Computed values

La6Ru2Pd [C2/m] / r²SCAN / wavelength of the reflectance dip 690 nm / R_min at the reflectivity dip 48 %
AuGeTe3 [C2/m] / r2SCAN+rVV10 / wavelength of the reflectance dip 400 nm / R_min at the reflectivity dip 35 %
CuMg6CoO8 [P4/mmm] / r2SCAN+U / wavelength of the reflectance dip 500 nm / R_min at the reflectivity dip 5 %
Cu2O2F [I4/mmm] / r²SCAN / wavelength of the reflectance dip 400 nm / R_min at the reflectivity dip 19 %
MgTi6S12 [C2/m] / r²SCAN / wavelength of the reflectance dip 410 nm / R_min at the reflectivity dip 22 %
Ca3Ga4Ge2 [P-62m] / r²SCAN / wavelength of the reflectance dip 670 nm / R_min at the reflectivity dip 57 %
Y6SbP2Se3 [C2/m] / r²SCAN / wavelength of the reflectance dip 670 nm / R_min at the reflectivity dip 15 %
NbPt2Cu [Pmmn] / r²SCAN / wavelength of the reflectance dip 420 nm / R_min at the reflectivity dip 52 %
SrRhSn [P4/nmm] / r2SCAN+rVV10 / wavelength of the reflectance dip 500 nm / R_min at the reflectivity dip 41 %
ScMgPt6 [P4/mmm] / r²SCAN / wavelength of the reflectance dip 610 nm / R_min at the reflectivity dip 51 %
NbMnIr2 [P4/mmm] / r²SCAN / wavelength of the reflectance dip 700 nm / R_min at the reflectivity dip 56 %
Ti3PdC [Imma] / r²SCAN / wavelength of the reflectance dip 540 nm / R_min at the reflectivity dip 44 %
PtAlO2 [R-3m] / r²SCAN / wavelength of the reflectance dip 560 nm / R_min at the reflectivity dip 28 %
Y6PSe5 [C2/m] / r²SCAN / wavelength of the reflectance dip 440 nm / R_min at the reflectivity dip 10 %
cubic perovskite SrFeO3 [Pm-3m] / r2SCAN+U / wavelength of the reflectance dip 720 nm / R_min at the reflectivity dip 17 %
SrPt2Bi4 [P42/mnm] / r2SCAN+rVV10 / wavelength of the reflectance dip 420 nm / R_min at the reflectivity dip 48 %
IrAgZn6 [Pmm2] / r²SCAN / wavelength of the reflectance dip 460 nm / R_min at the reflectivity dip 49 %
SrGa2Si2 [I4/mmm] / r²SCAN / wavelength of the reflectance dip 520 nm / R_min at the reflectivity dip 54 %
Sn6SbAs2Te3 [C2/m] / r2SCAN+rVV10 / wavelength of the reflectance dip 530 nm / R_min at the reflectivity dip 71 %
V2CrCo [P4/mmm] / r²SCAN / wavelength of the reflectance dip 670 nm / R_min at the reflectivity dip 53 %
Ba2Ag3InAl4 [P-4m2] / r²SCAN / wavelength of the reflectance dip 480 nm / R_min at the reflectivity dip 47 %
Sn2Se2S [Cmc2_1] / r2SCAN+rVV10 / wavelength of the reflectance dip 650 nm / R_min at the reflectivity dip 36 %
MnNi2ZnN [P4/mmm] / r²SCAN / wavelength of the reflectance dip 510 nm / R_min at the reflectivity dip 39 %
Mg6RhSb2 [P-62m] / r²SCAN / wavelength of the reflectance dip 420 nm / R_min at the reflectivity dip 39 %